Simulation summary

1. Hf-Nb compound HfNb5 (space group Cmmm): DFT-r2SCAN unit cell volume (12 atoms) 224.0 Å³
2. Nb2Si3C5 (space group I-4m2): DFT-r2SCAN unit cell volume 237.4 Å³, number of atoms in the cell 20, volume per atom 11.87 Å³
3. magnesium sulphide (space group P6_3mc): DFT-PBEsol unit cell volume (Z = 8) 360.6 Å³, volume per atom 22.54 Å³
4. Ba-Ru-Ga compound BaRu2Ga5 (space group Immm): DFT-HSE06 unit cell volume (Z = 2) 337.3 Å³, volume per atom 21.08 Å³
5. Fe2Ba2OSe2F2 (space group I4/mmm): SevenNet-l3i5 (machine-learned potential) unit cell volume (Z = 2) 363.0 Å³, volume per atom 20.17 Å³
6. Ti-Ta-Nb-Al compound Ti4TaNb2Al9 (space group Pmmm): DFT (LDA) unit cell volume 249.2 Å³, number of formula units Z 1
7. Fe-Co-Ni compound FeCo9Ni2 (space group P3m1): DFT-HSE06 unit cell volume (Z = 1) 143.0 Å³
8. strontium chromium zirconium oxide Sr2CrZrO6 (space group I4/m): r2SCAN+U unit cell volume 250.0 Å³, number of atoms in the cell 20
9. niobium tungsten molybdenum telluride NbWMoTe6 (space group P3m1): DFT (LDA) unit cell volume (9 atoms) 219.0 Å³, volume per atom 24.33 Å³
10. rhombohedral Lu6MoO12 (space group R-3): PET-OMat-S (machine-learned potential) unit cell volume (hexagonal axes, 57 atoms) 729.7 Å³
11. ScCuSe2 (space group R-3m): optPBE-vdW unit cell volume (hexagonal axes, 12 atoms) 308.6 Å³
12. barium zirconium technetium oxide Ba2ZrTcO6 (space group I4/mcm): DFT-r2SCAN unit cell volume 559.6 Å³, number of formula units Z 4